LuPd4Sc2Si4 (Immm, No. 71) was studied in r2SCAN, where its real part of the dielectric constant at a wavelength of 633 nm equals 5.6 and its imaginary part of the relative permittivity at 633 nm equals 20.
Within r2SCAN, In8Mg2Ni (P4/mmm, No. 123) is found to have a real part of the dielectric constant at a wavelength of 633 nm of -34 and an imaginary part of the relative permittivity at 633 nm of 24.